Simulation summary

When KMnBr3 (potassium manganese bromide) (space group Pnma, No. 62) (at 300 K) is calculated with r2SCAN+U+rVV10, the v_median of heat carriers along the axis of largest κ is 1.3 km s⁻¹ and the median lifetime of the phonons responsible for heat conduction along the easiest heat-flow direction is 3.2 ps. We ran r2SCAN on a (011) slab of O4SiZn2-IV (terminated by SiO over O) and found that its surface energy is 0.96 J/m2. We ran r2SCAN+U on CrMoO4 (space group Cmmm) and found that its m*h,b is 1.7 m_e, its m*h,∥c is 2.0 m_e and its hole effective mass along [100] is 2.6 m_e. When Cd2OS (space group P3m1, No. 156) (at 1 GPa) is calculated with LDA, the average volume per atom is 19.3 A^3/atom. When Hg vacancy in Cu2HgSiSe4 (space group Pmn21) (in the growth that favours it most) is calculated with r2SCAN with HSE06 band edges (remark: further charges may be stable), the formation energy with the Fermi level at midgap is 0.91 eV. We ran HSE06 on AgCd2AlSe4 (silver cadmium aluminum selenide) (space group P1, No. 1) (P1 order with 50% unlike pairs) and found that its D_calc is 5.207 g/cm3, its mean NN distance is 2.494 Å, its cell parameter a is 7.940 Å, its lattice parameter b is 8.269 Å and its length of lattice vector c is 8.499 Å. When p-type carriers in LuCuO2 (lutetium copper oxide) (space group P63/mmc, No. 194) is calculated with HSE06 with spin–orbit coupling, the thermoelectric power at 900 K and a carrier density of 1e+18 cm⁻³ is 868 uV/K, the thermoelectric power at 900 K and a carrier density of 1e+19 cm⁻³ is 670 uV/K, the thermoelectric power at 900 K and a carrier density of 1e+20 cm⁻³ is 472 uV/K and the thermoelectric power at 900 K and a carrier density of 1e+21 cm⁻³ is 272 uV/K. We ran MN15-L on Pb3CdS2Se2 (space group R3m) and found that its theoretical E_gap is 0.75 eV. We ran PBEsol on Ca3Se2Te (space group P-3m1) (at 2 GPa) and found that its average volume per atom is 26.2 A^3/atom. We ran HSE06 on CsNiRuCl6 (space group P312) and found that its largest sphere-integrated Ni moment magnitude is 1.69 μ_B and its largest sphere-integrated Ru moment magnitude is 0.74 μ_B. We ran r2SCAN on In2HfO5 (indium hafnium oxide) (space group Pnma, No. 62) (at 300 K) and found that its phononic part of the thermal conductivity for heat flow along the crystallographic a axis is 2.9 W/m·K, its LTC along the b-axis is 2.8 W/m·K and its lattice part of the thermal conductivity along c is 2.1 W/m·K. When LaAgOSe (space group P4/nmm) (+2% uniaxial strain along [001], other dimensions held) is calculated with MACE-MPA-0 (machine-learned potential), the softest optical mode frequency at q = 0 (negative if unstable) is 35.87 cm⁻¹. When Sc2Rh6C (space group Fm-3m) is calculated with r2SCAN, the shear modulus G is 104 GPa, the elastic modulus is 270 GPa, the Poisson's ratio σ is 0.30, the D_calc is 9.56 g/cm3, the bulk modulus −V(∂P/∂V) is 222 GPa and the Ranganathan–Ostoja-Starzewski anisotropy index is 0.18. We ran rVV10 on SSb4SeTe4 (space group Pm, No. 6) and found that its softest optical mode frequency at q = 0 (negative if unstable) is 21.15 cm⁻¹. We ran r2SCAN+rVV10 on Pbcn V2C(010) on Pm-3m ScPt3(110) and found that its W_sep is 4.48 J/m2, its minimum distance across the interface d_min is 1.98 Å and its contact potential difference is -1.04 eV. We ran PBEsol+DMFT on a sheet of CuC4N2H4Cl2 and found that its largest screened d-shell local moment in the paramagnetic phase is 0.744 μ_B and its maximum instantaneous local moment of a d shell is 0.881 μ_B. When intermetallic Zr2AgZn2 (space group P4/mbm, No. 127) is calculated with r2SCAN, the C_abs/V of a small sphere in water (400–700 nm) is 18 μm²/μm³ and the C_abs/V of a small sphere in water (700–1350 nm) is 5.4 μm²/μm³. We ran r2SCAN+rVV10 on a-Zr0.36Ta0.3Ge0.22Te0.12O2.15 (remark: a learned potential made the glass) and found that its Cahill–Pohl κ_min at 300 K is 0.84 W/m·K, its glass-limit thermal conductivity from Cahill's formula for T ≫ ΘD is 0.91 W/m·K, its P-wave velocity VP is 4.48 km s⁻¹ and its transverse elastic wave velocity is 2.47 km s⁻¹. When Al5SiAs4 (space group I-4) is calculated with r2SCAN, the E_form is -0.38 eV/atom. When the TiN(001)/baddeleyite-structured ZrO2(−111) interface is calculated with r2SCAN+rVV10 (remark: this method failed a lab check: a work of adhesion's change between two substrates), the W_sep is 1.52 J/m2, the Wad (capped at 2γ_metal) is 1.52 J/m2 and the Young–Dupré contact angle is 98 deg. We ran r2SCAN on CaZrPt2As2 (calcium zirconium platinum arsenide) (space group P63/mmc, No. 194) (remark: metallic, and in good metals electrons carry most of the heat) and found that its bulk modulus divided by modulus of rigidity is 3.08, its longitudinal elastic wave velocity (vl) is 4.07 km s⁻¹, its transverse sound velocity is 1.94 km s⁻¹, its average acoustic velocity is 2.18 km s⁻¹, its T_Debye is 240 K and its amorphous limit of the lattice thermal conductivity is 0.60 W/m·K. We ran r2SCAN on intermetallic RhAuIn2 (space group P4/mmm, No. 123) and found that its density of states at the Fermi level is 0.47 per eV per atom. We ran r2SCAN+rVV10 on Ca3Pt2Bi3 (space group Cmcm) and found that its partial DOS of Ca 3d states at EF per eV and Ca atom is 0.18, its partial DOS of Pt 5d states at EF per eV and Pt atom is 0.26, its partial DOS of Bi 6s states at EF per eV and Bi atom is 0.028 and its partial DOS of Bi 6p states at EF per eV and Bi atom is 0.36. We ran r2SCAN+rVV10 on SrCa3Br8 (strontium calcium bromide) (space group R-3m, No. 166) and found that its mean Bader charge on strontium atoms is 1.58 e, its mean Bader charge on calcium atoms is 1.57 e and its mean Bader charge on bromine atoms is -0.79 e.